Computed values

We ran SevenNet-l3i5 (machine-learned potential) on SnAg8 (I4/mmm) and found that its unit cell volume (Z = 2) is 336.8 Å³.
We ran SOGGA11 on MgBeSn2As4 (I-4) and found that its cell volume is 395.5 Å³ and its number of atoms in the cell is 16.
When Ag2Sc3 (I4/mmm) is calculated with HSE, the cell volume V (Z = 2) is 214.7 Å³.
When BiSBr (P3m1) is calculated with r2SCAN+D3(BJ), the unit-cell volume is 89.60 Å³ and the number of formula units Z is 1.
When K2B3O4F(BF4)2 (P1) is calculated with GGA-PBE, the unit cell volume (Z = 1) is 301.6 Å³ and the volume per atom is 15.08 Å³.
We ran GGA-PBE on Sn8CuAu (C222) (remark: doubtful: the k-mesh, or the interpolation on it, may be too coarse) and found that its cell volume V (Z = 2) is 509.5 Å³.
When Sn2P2Te5 (P-3m1) is calculated with LDA, the volume of the unit cell is 244.4 Å³ and the number of formula units Z is 1.
When C15 Cr2Hf is calculated with GGA-PBEsol, the unit cell volume (24 atoms) is 343.8 Å³ and the volume per atom is 14.33 Å³.
We ran r²SCAN on AgMnO2 (P-1) and found that its cell volume is 49.90 Å³, its number of atoms in the cell is 4 and its volume per atom is 12.48 Å³.
When CaBr2F8 (P4/mcc) is calculated with r2SCAN+rVV10, the cell volume (Z = 2) is 367.0 Å³ and the volume per atom is 16.68 Å³.
We ran r²SCAN on Zn2IrCa (Pnma) and found that its cell volume V is 606.1 Å³, its number of formula units Z is 8 and its volume per atom is 18.94 Å³.
When Ni2ZrSb2 (I4/mmm) is calculated with LAK, the cell volume is 189.4 Å³, the number of atoms in the cell is 10 and the volume per atom is 18.94 Å³.